Computed values

compound & space group & method & result \\
\hline
Sc5Ga2Bi & I4/mcm & r²SCAN & unit cell volume 703.7 Å³; number of atoms in the cell 32 \\
MoVS4 & P-6m2 & PBE+D3(BJ) & unit cell volume 101.2 Å³; number of formula units Z 1 \\
hexagonal Co3 Nb1 & P6$_{3}$mc & r²SCAN+rVV10 & unit cell volume (Z = 6) 298.1 Å³; volume per atom 12.42 Å³ \\
rhombohedral Mo2 N3 Ta1 & R32 & MS-B86bl & unit cell volume (hexagonal axes, Z = 3) 186.1 Å³ \\
cubic gallium(III) antimonide & Fm$\bar{3}$m & r²SCAN & unit cell volume (Z = 4) 188.8 Å³; volume per atom 23.60 Å³ \\
tetragonal Pd12 V1 W2 & I4/m & r²SCAN & unit cell volume (30 atoms) 442.4 Å³; volume per atom 14.75 Å³ \\
monoclinic Lu1 Mg1 O6 Sn1 Y1 & Pc & r²SCAN & unit cell volume (20 atoms) 235.6 Å³ \\
rhombohedral Ca4 Hg1 Se5 & R$\bar{3}$m & MACE-MPA-0 (machine-learned potential) & unit cell volume (hexagonal axes) 793.5 Å³; number of formula units Z 3 \\
Nb2MoO8 & Cmm2 & PBEsol & unit cell volume 304.9 Å³; number of formula units Z 2 \\
tetragonal Ge1 O5 Sr3 & I4cm & r²SCAN & unit cell volume (Z = 4) 533.2 Å³; volume per atom 14.81 Å³ \\
tetragonal Ir1 Sn3 Y1 & I4mm & r²SCAN & unit cell volume 245.6 Å³; number of atoms in the cell 10 \\
NaCl-type lanthanum monoantimonide & - & RPBE & unit cell volume 288.4 Å³; number of formula units Z 4 \\
monoclinic Cu1 Nb3 O8 & P2$_{1}$/c & HSE06+D3 & unit cell volume (Z = 4) 546.7 Å³ \\
tetragonal Co3 Ga4 Mn1 & P4/mmm & optB86b-vdW & unit cell volume (Z = 1) 95.90 Å³; volume per atom 11.99 Å³ \\
triclinic Fe1 O6 Os1 Pb2 & P$\bar{1}$ & r²SCAN+U & unit cell volume 124.5 Å³; number of atoms in the cell 10; volume per atom 12.45 Å³ \\
tetragonal Mn4 O10 Si1 & P4$_{2}$/m & r²SCAN+U & unit cell volume 268.2 Å³; number of formula units Z 2 \\
tetragonal Cu1 Ga2 Zr1 & P4/nmm & PBEsol & unit cell volume 129.2 Å³; number of atoms in the cell 8; volume per atom 16.15 Å³ \\
C49 hafnium disilicide & - & PBE & unit cell volume (12 atoms) 196.7 Å³ \\
kagome Fe$_{3}$Sn$_{2}$ & R$\bar{3}$m & PBE0 & unit cell volume (hexagonal axes, 30 atoms) 518.1 Å³; volume per atom 17.27 Å³ \\
orthorhombic C1 S1 Sc4 Se1 & Imma & r²SCAN & unit cell volume 549.8 Å³; number of formula units Z 4 \\
hexagonal barium silicide & P6/mmm & r²SCAN & unit cell volume (Z = 1) 74.96 Å³ \\
orthorhombic Ag3 Bi1 Se4 & Pmn2$_{1}$ & PET-OMat-S (machine-learned potential) & unit cell volume (16 atoms) 466.6 Å³; volume per atom 29.16 Å³ \\
tetragonal Cl4 Te1 Tl2 & P4/mmm & r²SCAN+rVV10 & unit cell volume (Z = 1) 220.8 Å³ \\
Cd2Ga8P8SeS & Pm & PBEsol & unit cell volume 422.9 Å³; number of formula units Z 1 \\